First-principles data

Formula	Symmetry	Theory	Remark	Result
Ca2RhO4	I4/mmm	WC	-	net magnetic moment 1.03 μB/formula unit
TiReB4	P6_3mc	GGA-PBE	-	total magnetic moment per formula unit 0.00 μB
Na2Ca3I8	R-3m	r²SCAN	-	magnetic moment 0.00 μB per formula unit
K5Pa3Te8	R-3m	r2SCAN+rVV10	-	magnetic moment 0.00 μB/formula unit
KNiRhCl6	P312	GGA-PBEsol	another spin order may be lower	magnetic moment per formula unit 2.00 μB
RuMnO4	Cmmm	LDA	doubtful	net moment 1.73 μB/formula unit
VReBr6	R3	r2SCAN+U	-	magnetic moment per formula unit 0.00 μB
Pt3CuZn4	I4/mmm	r²SCAN	-	magnetic moment 0.00 μB/formula unit
CNCl	Pmmn	PBE+D3	-	total spin moment 0.00 μB per formula unit
Co2Ni5Rh	Pbam	r²SCAN	-	net moment 8.60 μB/formula unit
Li3Mg2TaO6	C2/m	r²SCAN	-	total magnetic moment 0.00 μB per formula unit
HfMnCu3Zn	R3m	r²SCAN	not the ground state	net moment m per formula unit 3.58 Bohr magnetons
Eu6N3I2Cl	P-3m1	r²SCAN	the magnetic order is undecided	total spin moment 42.0 μB/formula unit
Sr2SiS4	P2_1/m	HSE	-	magnetic moment 0.00 μB per formula unit
Hf3GeC2	P6_3/mmc	r²SCAN	-	total magnetic moment 0.00 μB per formula unit
Sr2AgGe3(PO4)6	P1	r2SCANh	the magnetic order is undecided	magnetic moment 0.00 μB per formula unit